Calculated properties

triclinic C13H14N2O3 [P-1]
functional: r2SCAN + spin-orbit coupling
hole-band spin splitting: 0.00 meV
valence-band spin-splitting coefficient α: 0.00 eV Å
conduction band spin-splitting energy: 0.00 meV
spin-splitting coefficient α_CB: 0.00 eV Å